First-principles data

crystal; space group; system; functional; remark; theoretical photodiode Eg [eV]
KBO2; R-3c; wavelength: 193, thickness: 1200, diameter: 40, bias: 3, gap: HSE06, bands: semilocal; HSE06, without spin-orbit coupling; -; 5.98
SrCu₂O₂; I4₁/amd, no. 141; -; HSE06, with r²SCAN's spin-orbit correction; -; 3.07
scheelite-type BaMoO₄; I4₁/a, no. 88; -; HSE06, with r²SCAN's spin-orbit correction; -; 5.58
PrSeBr; P21/c; -; HSE06, without spin-orbit coupling; 4f levels left out; 2.97